Within r²SCAN, S4 Y2 Yb1 in I-42d, no. 122 is found to have an electron density of states mass of 0.83 m_e, an effective density of conduction states at 300 K of 1.9e+19 per cm³, a distance to the next conduction band of 0.00 eV, a hole density of states mass of 48 m_e, an effective density of valence states at 300 K of 8.3e+21 per cm³ and a distance to the next valence band of 0.00 eV.

Within r2SCAN+rVV10, C4H6BCrF5N2 in C2/c, no. 15 is found to have an electron density of states mass of 6.0 m_e, an effective density of conduction states at 300 K of 3.7e+20 per cm³, a distance to the next conduction band of its spin of 0.35 eV, a hole density of states mass of 27 m_e, an effective density of valence states at 300 K of 3.5e+21 per cm³ and a distance to the next valence band of its spin of 0.75 eV.

Within r²SCAN, Cs2 N6 O18 Th1 in P2_1/c, no. 14 is found to have an electron density of states mass of 14 m_e, an effective density of conduction states at 300 K of 1.3e+21 per cm³, a distance to the next conduction band of 0.00 eV, a hole density of states mass of 20 m_e, an effective density of valence states at 300 K of 2.2e+21 per cm³ and a distance to the next valence band of 0.00 eV.

In2 O7 Ti2 in C2/m, no. 12 was studied in r²SCAN, where its electron density of states mass equals 2.7 m_e, its effective density of conduction states at 300 K equals 1.1e+20 per cm³, its distance to the next conduction band equals 0.34 eV, its hole mass equals 2.5 m_e, its hole density of states mass equals 6.5 m_e and its effective density of valence states at 300 K equals 4.2e+20 per cm³.

Within r²SCAN, Li3 S8 Tm3 Zr1 in R-3m, no. 166 is found to have an electron density of states mass of 0.72 m_e, an effective density of conduction states at 300 K of 1.5e+19 per cm³, a distance to the next conduction band of 0.06 eV, a hole mass of 1.0 m_e, a hole density of states mass of 3.2 m_e and an effective density of valence states at 300 K of 1.4e+20 per cm³.

Within r²SCAN, Bi1 O14 Ru4 Y3 in R-3m, no. 166 is found to have an electron density of states mass of 2.4 m_e, an effective density of conduction states at 300 K of 9.3e+19 per cm³, a distance to the next conduction band of its spin of 0.08 eV, a hole mass of 4.2 m_e, a hole density of states mass of 3.6 m_e and an effective density of valence states at 300 K of 1.7e+20 per cm³.

Ca1 Cu1 Pu1 S3 in Cmcm, no. 63 was studied in r²SCAN, where its electron density of states mass equals 6.4 m_e, its effective density of conduction states at 300 K equals 4.1e+20 per cm³, its distance to the next conduction band of its spin equals 0.00 eV, its distance to the conduction bottom of the other spin equals 0.66 eV, its hole mass equals 1.2 m_e and its hole density of states mass equals 1.6 m_e.

ordered Rb0.5Li0.5MgCl3 in C2/c, no. 15 was studied in r2SCAN+rVV10, where its electron density of states mass equals 0.49 m_e, its effective density of conduction states at 300 K equals 8.5e+18 per cm³, its distance to the next conduction band equals 1.26 eV, its hole mass equals 16 m_e, its hole density of states mass equals 11 m_e and its effective density of valence states at 300 K equals 9.1e+20 per cm³.

PtGeSeS2 in C2/m was studied in r2SCAN+rVV10, where its electron density of states mass equals 0.43 m_e, its effective density of conduction states at 300 K equals 7e+18 per cm³, its distance to the next conduction band equals 0.90 eV, its hole mass equals 0.89 m_e, its hole density of states mass equals 0.93 m_e and its effective density of valence states at 300 K equals 2.2e+19 per cm³.

C13H13FO4 in P2_1, no. 4 was studied in r2SCAN+rVV10, where its electron density of states mass equals 5.4 m_e, its effective density of conduction states at 300 K equals 3.1e+20 per cm³, its distance to the next conduction band equals 0.12 eV, its hole mass equals 39 m_e, its hole density of states mass equals 19 m_e and its effective density of valence states at 300 K equals 2.1e+21 per cm³.

Ag2 Au1 Cl6 Zn1 in P1, no. 1 was studied in r2SCAN+rVV10, where its electron density of states mass equals 15 m_e, its effective density of conduction states at 300 K equals 1.4e+21 per cm³, its distance to the next conduction band of its spin equals 1.34 eV, its hole mass equals 13 m_e, its hole density of states mass equals 12 m_e and its effective density of valence states at 300 K equals 1.1e+21 per cm³.

C14H20CaO2 in Fdd2, no. 43 was studied in r2SCAN+rVV10, where its electron density of states mass equals 3.4 m_e, its effective density of conduction states at 300 K equals 1.6e+20 per cm³, its distance to the next conduction band equals 0.05 eV, its hole density of states mass equals 22 m_e, its effective density of valence states at 300 K equals 2.6e+21 per cm³ and its distance to the next valence band equals 0.00 eV.

As1 Ba1 I1 Sr1 in R3m, no. 160 was studied in r2SCAN+rVV10, where its electron density of states mass equals 1.1 m_e, its effective density of conduction states at 300 K equals 2.8e+19 per cm³, its distance to the next conduction band equals 1.71 eV, its hole mass equals 3.5 m_e, its hole density of states mass equals 10 m_e and its effective density of valence states at 300 K equals 8.3e+20 per cm³.

Br6 Ge1 K4 in P4/mnc, no. 128 was studied in r2SCAN+rVV10, where its electron density of states mass equals 8.4 m_e, its effective density of conduction states at 300 K equals 6.1e+20 per cm³, its distance to the next conduction band equals 0.00 eV, its hole mass equals 0.94 m_e, its hole density of states mass equals 5.3 m_e and its effective density of valence states at 300 K equals 3.1e+20 per cm³.

Within r2SCAN+U, Cu1 Fe3 Mn2 O24 P6 in P1, no. 1 is found to have an electron density of states mass of 2.4 m_e, an effective density of conduction states at 300 K of 9.3e+19 per cm³, a distance to the next conduction band of its spin of 0.33 eV, a distance to the conduction bottom of the other spin of 2.20 eV, a hole mass of 4.7 m_e and a hole density of states mass of 4.1 m_e.

Ge1 Se6 Ti1 in C2/m, no. 12 was studied in r2SCAN+rVV10, where its electron density of states mass equals 0.32 m_e, its effective density of conduction states at 300 K equals 4.5e+18 per cm³, its distance to the next conduction band equals 0.28 eV, its hole mass equals 0.78 m_e, its hole density of states mass equals 1.7 m_e and its effective density of valence states at 300 K equals 5.6e+19 per cm³.